Simulation summary

ordered Hf0.5Zr0.5O2 (Pc), Y–Ta complex (Y_Hf–Ta_Hf), ordered alloy by r2SCAN → pairing energy for Ta_Hf (q = +1) + Y_Hf (q = 0) -> (Ta_Hf-Y_Hf) (q = +1) (positive = bound) 0.06 eV, pairing energy for Ta_Hf (q = +1) + Y_Hf (q = -1) -> (Ta_Hf-Y_Hf) (q = 0) (positive = bound) 0.23 eV, pairing energy for Ta_Hf (q = 0) + Y_Hf (q = -1) -> (Ta_Hf-Y_Hf) (q = -1) (positive = bound) 0.05 eV
pentavanadium octasulfide (V5S8) (C2/m), (100) surface, outermost layer S, subsurface S and 3 V, from the bulk band edges by r2SCAN → valence band maximum below the vacuum level 4.9 eV